Calculated properties

## rhombohedral MgAgF3 (space group R-3)
DFT-PBEsol results
unit cell volume (hexagonal axes): 400.1 Å³
number of atoms in the cell: 30
volume per atom: 13.34 Å³

## tetragonal BaSr3Ti4O12 (space group I4mm)
DFT-r2SCAN results
cell volume V: 487.6 Å³
number of formula units Z: 2